First-principles data

Task: estimate the r2SCAN+rVV10 shifted to the HSE06 gap result for C6H8KNO4 (space group C2/c).
Answer: refractive index at long wavelengths 1.69, electronic permittivity 2.86, refractive index at 589 nm 1.74, birefringence at long wavelengths 0.067, birefringence at 589 nm 0.079 and Abbe number 18

Task: estimate the r2SCAN+U result for Y2NiPdO6 (space group P21/c).
Answer: rms displacement along one axis at 0 K (Y) 0.036 Å, rms displacement along one axis at 0 K (Ni) 0.038 Å, rms displacement along one axis at 0 K (Pd) 0.029 Å and rms displacement along one axis at 0 K (O) 0.055 Å